First-principles data

With r2SCAN+rVV10, we obtain for the (114) surface of AgIn3P2Te2 (space group P-4m2) (ending in In over PTe, from the bulk band edges) a surface ionization energy of 5.0 eV.